First-principles data

ordered Ti2.5Hf0.5Sb in P-4m2, No. 115 was studied in hybrid DFT (HSE06), where its enthalpy of formation equals -0.36 eV/atom.
Ga2GeO4F2 in Pnma, No. 62 (600 K) was studied in DFT (r2SCAN), where its 50% quantile of the κL-weighted phonon frequency distribution equals 64 cm^-1 and its 90% quantile of the κL-weighted phonon frequency distribution equals 168 cm^-1.
SrPtSi2 in Cmcm, No. 63 was studied in DFT (r2SCAN), where its absorption cross section per particle volume (C_abs/V) for a small sphere immersed in water, 400 to 700 nm equals 22 μm²/μm³ and its absorption cross section per particle volume (C_abs/V) for a small sphere immersed in water, 700 to 1350 nm equals 8.6 μm²/μm³.
K2PtS2 in Cmc21, No. 36 (under 3 GPa pressure) was studied in GW (G₀W₀@PBE), where its calculated bandgap energy equals 2.64 eV.
Within r2SCAN+rVV10, NaInSn2Br8 in P2/m, No. 10 is found to have a zz component of the Na electric-field-gradient tensor in its principal axis system of 0.67 ×10²¹ V/m², a ηQ(Na) of 0.52, a modulus of the sodium nuclear quadrupole coupling e²Qq/h of 1.68 MHz, a position of the highest-frequency peak in the sodium NQR spectrum of 0.876 MHz, a zz component of the In electric-field-gradient tensor in its principal axis system of -1.81 ×10²¹ V/m² and a ηQ(In) of 0.78.
SrCaAuSi3 in Fmmm, No. 69 was studied in DFT (r2SCAN), where its shear modulus μ equals 52.3 GPa, its Young's modulus (Y) equals 127 GPa, its Poisson ratio (ν) equals 0.21, its ρ equals 5.04 g/cc, its bulk modulus equals 68.7 GPa and its universal anisotropy index A^U equals 0.82.
A neutral vacancy on the boron sublattice (V_{B}) in Sr3Sc(BO3)3 in R-3, No. 148 (B-rich growth conditions) was studied in DFT (r2SCAN), where its defect formation energy equals 9.25 eV.
Within r2SCAN+U, Ag6MnF12 in R-3, No. 148 is found to have a first moment of the normalized silver partial phonon density of states of 101 cm^-1, a first moment of the normalized manganese partial phonon density of states of 363 cm^-1 and a first moment of the normalized fluorine partial phonon density of states of 237 cm^-1.
Within r2SCAN+U, CaMn2HfO6 in R3 is found to have a magnetic moment per atom of 0.80 μB per atom.
AuPd4 in I4/mmm, No. 139 was studied in PET-MAD-S 1.6 (machine-learned potential), where its enthalpy of formation equals -0.02 eV/atom.
Within hybrid DFT (HSE06), substitutional praseodymium on the zinc site (Pr_{Zn}) in ordoñezite (zinc antimonate) (remark: 4f levels left out) is found to have a (+1/0) defect level above the top of the valence band of 2.74 eV and a (+1/0) defect level below the bottom of the conduction band of 0.03 eV.
Ta4GeC2S in P-6m2, No. 187 was studied in DFT (r2SCAN), where its ρλ product along the least favorable axis equals 13.0 ×10⁻¹⁶ Ω m².
ScHfInGa in P4mm, No. 99 was studied in DFT (r2SCAN), where its atomic volume equals 20.0 Å^3/atom.
Within HSEsol, AgGa2PSe2 in I-4m2, No. 119 (+0.5% (001) biaxial strain) is found to have a calculated minimum direct energy gap of 1.156 eV.
AlBAsSb in R3m, No. 160 was studied in PET-OMAD-S (machine-learned potential), where its bulk modulus B equals 60 GPa.
WNbSi2 in P4mm, No. 99 was studied in DFT (PBEsol), where its enthalpy of formation equals -0.39 eV/atom.